Computed values

MnGe in P213
functional: DFT (r2SCAN)
conventional cell volume (8 atoms): 114.5 Å³
volume per atom: 14.31 Å³